{"compound": "Ba3Fe2O7", "space_group": "P21/m", "method": "r²SCAN+U", "unit cell volume [Å³]": 350.9, "number of atoms in the cell": 24}
{"compound": "trigonal La2Yb", "space_group": "P-3m1, #164", "method": "DFT (r2SCAN)", "unit cell volume [Å³]": 112.1, "number of formula units Z": 1, "volume per atom [Å³]": 37.37}
{"compound": "orthorhombic Sr2Bi3", "space_group": "Immm, #71", "method": "DFT (PBEsol)", "unit cell volume [Å³]": 344.0, "number of atoms in the cell": 10, "volume per atom [Å³]": 34.40}
{"compound": "Pt2PdB", "space_group": "Imma", "method": "DFT (PBEsol)", "unit cell volume [Å³]": 210.6, "number of atoms in the cell": 16}